PBE predicts that Al3InZn2O8 (R-3m) has a unit cell volume (hexagonal axes) of 449.5 Å³, a number of formula units Z of 3 and a volume per atom of 10.70 Å³.
PBEsol gives tungsten trioxide (P2_1/c) a unit cell volume (Z = 4) of 218.4 Å³ and a volume per atom of 13.65 Å³.
HSE06 predicts that SiGeN2 (Pmn21) has a unit cell volume of 108.2 Å³ and a number of formula units Z of 2.
OFR2 gives MgKSbBr5Cl (P1) a unit cell volume of 290.0 Å³ and a number of atoms in the cell of 9.